First-principles data

| Compound | Symmetry | System | Method | Electronic specific heat coefficient [mJ/(mol K²)] |
|---|---|---|---|---|
| SrRuRhSi2 | I-4m2 | (100) surface plane, 4.2 Å thick layer | PBEsol+DMFT | 10.330 |
| Ni3Sn2Sb | Cmcm | - | PBEsol+DMFT | 7.182 |
| MgYRh2Sn2 | P-3m1 | - | PBEsol+DMFT | 7.440 |
| MgMoAu2 | P4/mmm | - | PBEsol+DMFT | 5.804 |
| ZrNbNi2Si4 | P4mm | - | PBEsol+DMFT | 18.400 |
| Mn2RhN | P-6m2 | - | PBEsol+DMFT | 22.876 |
| Sc3CoAl3Sn2 | P-62m | - | PBEsol+DMFT | 7.722 |
| NiAgCuAl5 | P3m1 | - | PBEsol+DMFT | 5.536 |
| Hf2Co2Pt | P4/mbm | - | PBEsol+DMFT | 21.375 |
| CaRhFeAsP | Imm2 | +0.75% shear deformation between [010] and [001] | PBEsol+DMFT | 8.115 |
| YNi2B2 | Fddd | - | PBEsol+DMFT | 6.380 |
| Nb2MoZn | P4/mmm | -0.75% uniaxial strain along [110] | PBEsol+DMFT | 4.776 |
| Rh3Ni5 | I-4m2 | - | PBEsol+DMFT | 68.336 |
| Ti4AlN2O | Amm2 | - | PBEsol+DMFT | 12.088 |
| NbNi4Co | F-43m | - | PBEsol+DMFT | 132.30 |
| Zr3PtPd2Zn3 | P-62m | - | PBEsol+DMFT | 13.419 |